DFT results

Q: What does r2SCAN give for Zr2NiZn16 in R3m?
A: The interband part of Im ε(ω) at a photon energy of 0.5 eV is 81, the interband part of Im ε(ω) at a photon energy of 0.75 eV is 57, the interband part of Im ε(ω) at a photon energy of 1 eV is 35, the interband part of Im ε(ω) at a photon energy of 1.25 eV is 26, the interband part of Im ε(ω) at a photon energy of 1.5 eV is 24 and the interband part of Im ε(ω) at a photon energy of 2 eV is 21.

Task: estimate the r2SCAN result for FeCoGa2 in P4/mmm.
Answer: interband part of Im ε(ω) at a photon energy of 3 eV 11 and interband part of Im ε(ω) at a photon energy of 5 eV 12

Q: What does r2SCAN give for VMoB in Pnma?
A: The interband part of Im ε(ω) at a photon energy of 3 eV is 20 and the interband part of Im ε(ω) at a photon energy of 5 eV is 14.

Task: estimate the r2SCAN result for LaMgNiIn3 in Pmma.
Answer: interband part of Im ε(ω) at a photon energy of 3 eV 17 and interband part of Im ε(ω) at a photon energy of 5 eV 6.5

Task: estimate the r2SCAN result for Pd4AuB in C2/c.
Answer: interband part of Im ε(ω) at a photon energy of 0.5 eV 90, interband part of Im ε(ω) at a photon energy of 0.75 eV 38, interband part of Im ε(ω) at a photon energy of 1 eV 28, interband part of Im ε(ω) at a photon energy of 1.25 eV 25, interband part of Im ε(ω) at a photon energy of 1.5 eV 22 and interband part of Im ε(ω) at a photon energy of 2 eV 17

Task: estimate the r2SCAN+U result for quadruple perovskite CaCu3Fe4O12 in Im-3.
Answer: interband part of Im ε(ω) at a photon energy of 3 eV 6.6 and interband part of Im ε(ω) at a photon energy of 5 eV 3.4

Task: estimate the r2SCAN result for La2Ru2Ga in C2/c.
Answer: interband part of Im ε(ω) at a photon energy of 0.5 eV 51, interband part of Im ε(ω) at a photon energy of 0.75 eV 32, interband part of Im ε(ω) at a photon energy of 1 eV 33, interband part of Im ε(ω) at a photon energy of 1.25 eV 33, interband part of Im ε(ω) at a photon energy of 1.5 eV 31 and interband part of Im ε(ω) at a photon energy of 2 eV 27

Task: estimate the r2SCAN result for Ca2PdGa3 in Fmmm.
Answer: interband part of Im ε(ω) at a photon energy of 3 eV 6.5 and interband part of Im ε(ω) at a photon energy of 5 eV 5.9

Q: What does r2SCAN give for Pt9Zn2Sn in P4/mmm?
A: The interband part of Im ε(ω) at a photon energy of 0.5 eV is 64, the interband part of Im ε(ω) at a photon energy of 0.75 eV is 32, the interband part of Im ε(ω) at a photon energy of 1 eV is 28, the interband part of Im ε(ω) at a photon energy of 1.25 eV is 25, the interband part of Im ε(ω) at a photon energy of 1.5 eV is 29 and the interband part of Im ε(ω) at a photon energy of 2 eV is 40.

Task: estimate the r2SCAN result for Sc6SnSe5 in C2/m.
Answer: interband part of Im ε(ω) at a photon energy of 3 eV 7.0 and interband part of Im ε(ω) at a photon energy of 5 eV 7.7

Q: What does r2SCAN give for Y3Pt12Ga in P4/mmm?
A: The interband part of Im ε(ω) at a photon energy of 3 eV is 17 and the interband part of Im ε(ω) at a photon energy of 5 eV is 10.

Q: What does r2SCAN give for Sc2ZrRu in Imm2?
A: The interband part of Im ε(ω) at a photon energy of 0.5 eV is 44, the interband part of Im ε(ω) at a photon energy of 0.75 eV is 49, the interband part of Im ε(ω) at a photon energy of 1 eV is 37, the interband part of Im ε(ω) at a photon energy of 1.25 eV is 24, the interband part of Im ε(ω) at a photon energy of 1.5 eV is 21 and the interband part of Im ε(ω) at a photon energy of 2 eV is 20.